{"compound": "VCo3", "space_group": "Pm-3m", "method": "PBEsol", "density of electronic states g(E) within roughly 0.4 eV on either side of the Fermi level [states/eV per atom]": 0.987}